Ti3Rh4Sn4 [R-3m] | r2SCAN | magnetic moment 0.00 μB/formula unit
MnAu4 [C2/m] | HISS (remark: not the ground state) | magnetic moment 0.00 μB/formula unit
DyPdCu4 [F-43m] | r2SCAN (remark: 4f moments left out) | magnetic moment 0.00 μB/formula unit
Na2TiO3 [C2/c] | r2SCAN | magnetic moment 0.00 μB/formula unit